Simulation summary

According to r²SCAN+D4, IrTe6I3 (space group R-3c) has a total magnetic moment of 0.00 μB/formula unit.
At the PBE level, CoFePdNi5 (space group P4/mmm) (remark: another spin order may be lower) shows a total spin moment of 8.57 μB/formula unit.